First-principles data

1. Ge2 Ru1 (No. 12), 5 GPa: r2SCAN lowest optical phonon frequency at Γ (imaginary shown as negative) 130.0 cm⁻¹
2. Ag1 Pt1 Sr6 (No. 38): r2SCAN lowest optical phonon frequency at Γ (imaginary shown as negative) 29.08 cm⁻¹
3. VNi2 (Cmcm): MACE-MPA-0 (machine-learned potential) lowest optical phonon frequency at Γ (imaginary shown as negative) 131.0 cm⁻¹
4. PdCoO2 delafossite, -1.6% (10-10) biaxial strain: r2SCAN lowest optical phonon frequency at Γ (imaginary shown as negative) 164.2 cm⁻¹
5. hcp cadmium metal: PBEsol lowest optical phonon frequency at Γ (imaginary shown as negative) 35.93 cm⁻¹
6. Ga1 Li2 Te4 Tl1 (No. 82), ε_[001] = +1%, uniaxial: PBEsol lowest optical phonon frequency at Γ (imaginary shown as negative) 34.78 cm⁻¹
7. C1 N1 Ta1 Zr1 (No. 186): MACE-MPA-0 (machine-learned potential) lowest optical phonon frequency at Γ (imaginary shown as negative) 54.40 cm⁻¹
8. Hf1 Mo1 S8 Sn2 (No. 12), +1.5% (010) biaxial strain: PBEsol lowest optical phonon frequency at Γ (imaginary shown as negative) -81.88 cm⁻¹
9. F1 S1 Sr1 (No. 12): SOGGA lowest optical phonon frequency at Γ (imaginary shown as negative) 95.02 cm⁻¹, mean electronic dielectric constant ε_∞ 3.912, mean long-wavelength refractive index 1.978
10. BaMg2Cu2 (I4/mmm), +1.5% uniaxial strain along [001]: HSE06 lowest optical phonon frequency at Γ (imaginary shown as negative) 88.59 cm⁻¹
11. Ga2Al2AsBi3 (P3m1): r2SCAN lowest optical phonon frequency at Γ (imaginary shown as negative) 29.86 cm⁻¹
12. S1 Se1 Te2 Zr2 (No. 156), -3% biaxial strain parallel to (0001), zero out-of-plane strain: r2SCAN+rVV10 lowest optical phonon frequency at Γ (imaginary shown as negative) 27.47 cm⁻¹
13. Al1 Co2 Fe1 (No. 225): r2SCAN lowest optical phonon frequency at Γ (imaginary shown as negative) 255.4 cm⁻¹
14. Sc2O3 (C2/m): MACE-MPA-0+D3(BJ) (machine-learned potential) lowest optical phonon frequency at Γ (imaginary shown as negative) 94.78 cm⁻¹
15. stannite Cu2CdSnS4 (I-42m), at 1.5 GPa: LDA lowest optical phonon frequency at Γ (imaginary shown as negative) 57.44 cm⁻¹
16. Nb2 Pd3 (No. 71), ε_[010] = -3%, uniaxial: MACE-MPA-0 (machine-learned potential) lowest optical phonon frequency at Γ (imaginary shown as negative) 79.63 cm⁻¹